{"compound": "InAl", "space_group": "R-3m", "method": "PET-MAD-S 1.6 (machine-learned potential)", "volume of the unit cell (hexagonal axes) [Å³]": 125.1, "number of formula units Z": 3}
{"compound": "Fe₂MgO₆Pd", "space_group": "R3", "method": "r2SCAN+U", "volume of the unit cell (hexagonal axes) [Å³]": 309.9, "number of atoms in the cell": 30, "volume per atom [Å³]": 10.33}
{"compound": "Ag₂AuS₂", "space_group": "I4/mmm", "method": "r2SCAN", "volume of the unit cell (Z = 2) [Å³]": 207.5}
{"compound": "Ba₃Bi₂Lu₂O₁₁", "space_group": "R3̄m", "method": "r2SCANh", "volume of the unit cell (hexagonal axes) [Å³]": 1018, "number of atoms in the cell": 54}